Calculated properties

Calculations on NpGeBr₆ [C2/m, #12] with hybrid DFT (HSE06) yield a computed smallest valence-to-conduction band separation at the same k-point of 2.06 eV.

With DFT (r2SCAN), we obtain for Ca11Al14O32 [C2] (remark: signs depend on the cell's orientation) a piezoelectric charge constant (d14) of -0.4 pC/N, a piezoelectric charge constant (d16) of 3.5 pC/N, a piezoelectric charge constant (d21) of 1.4 pC/N, a piezoelectric charge constant (d22) of 0.7 pC/N, a piezoelectric charge constant (d23) of -2.0 pC/N and a piezoelectric charge constant (d25) of 0.0 pC/N.

With r2SCAN shifted to the HSE06 gap, we obtain for NaLi₃N₄O₁₂ [R32, #155] a direct absorption onset at α = 1 μm⁻¹ of 5.59 eV, a computed absorption onset relative to the band gap of 0.67 eV, a direct absorption onset at α = 10 μm⁻¹ of 6.31 eV, a coefficient of direct absorption for 589 nm light of 0.00 per μm and a theoretical maximum power conversion efficiency of a 0.5 μm thick solar cell from direct absorption of 0.0 %.

Calculations on PdRuCaSi₂ [I-4m2, #119] with DFT (r2SCAN) yield a worst-axis resistivity scaling figure of merit ρ_0 × λ of 18.4 ×10⁻¹⁶ Ω m².

Calculations on Al₂Sc₅Sb [I4/mcm, #140] with DFT (r2SCAN) yield an interband imaginary permittivity ε″ at 0.5 eV of 51, an interband imaginary permittivity ε″ at 0.75 eV of 36, an interband imaginary permittivity ε″ at 1 eV of 35, an interband imaginary permittivity ε″ at 1.25 eV of 35, an interband imaginary permittivity ε″ at 1.5 eV of 24 and an interband imaginary permittivity ε″ at 2 eV of 14.

Calculations on ZrGaInAl [Pmmm] with PET-MAD-S 1.6 (machine-learned potential) (remark: doubtful: it relaxed to a cell whose proportions differ from the given one's by over 8%) yield a frequency of the lowest Γ-point optical mode (negative values denote imaginary frequencies) of 114.7 cm⁻¹.

Calculations on ordered Mg₀.₈Zn₀.₂Se [R-3m, #166] with DFT (LDA) yield a computed min. direct gap of 1.257 eV.

With rVV10, we obtain for a sheet of CuNiS₄ [C2/c, #15] (2 layers) a cleaving energy of 0.38 J m⁻².

Calculations on SnTiZrSe₆ [P3m1, #156] (+1.5% uniaxial strain along [0001], other dimensions held) with HSE06+D3 yield a nearest-neighbor distance averaged over all atoms of 2.643 Å, a shortest Se–neighbor distance in the first coordination shell of 2.583 Å and a maximum first-shell Se–neighbour separation r_max of 2.674 Å.

With DFT (r2SCAN), we obtain for NiFeTi₂Sb₂ [R3m, #160] (at 600 K) a median MFP of heat-carrying phonons of 40 nm, a median heat-carrier speed of 3.1 km s⁻¹ and a median lifetime of the phonons responsible for heat conduction of 11 ps.

Calculations on Fm-3m PbS(100) on P42/mnm GeO2(100) with r2SCAN+rVV10 with HSE06 band edges yield a barrier height for holes going from PbS to GeO₂ of 4.02 eV.

With r2SCAN+rVV10, we obtain for Bi₆PbBa₃Se₁₃ [P2₁/m, #11] a nearest-neighbour bond length d(Bi–Se) of 2.71 Å, a nearest-neighbour bond length d(Pb–Se) of 3.00 Å and a nearest-neighbour bond length d(Ba–Se) of 3.27 Å.

With r2SCAN+rVV10, we obtain for BeBa₂P₂ [Ibam, #72] an abs(C_Q) for Be of 0.0067 MHz, a frequency of the uppermost Be NQR line of 0.0034 MHz, an EFG tensor eigenvalue V_zz for P of -1.91 ×10²¹ V/m² and a phosphorus electric field gradient (EFG) asymmetry parameter of 0.58.

Calculations on FeRuAlSi [F-43m] with DFT (r2SCAN) yield a real permittivity ε′ at 633 nm of 8.0 and an imaginary part of the dielectric function at 633 nm of 16.

Calculations on InAl₂Cu₄BS₈ [C2, #5] (-0.5% biaxial strain in the (001) plane) with DFT (r2SCAN) yield a directionally averaged hole effective mass (harmonic mean) of 0.940 m0, a total energy per atom referenced to zero strain of 0.501 meV/atom and a mean in-plane stress (negative in compression) of -0.824 GPa.

Calculations on Al₂IrMg [Cmcm, #63] with DFT (r2SCAN) yield an average partial charge on magnesium by Bader partitioning of 1.60 e, an average partial charge on iridium by Bader partitioning of -4.45 e and an average partial charge on aluminum by Bader partitioning of 1.43 e.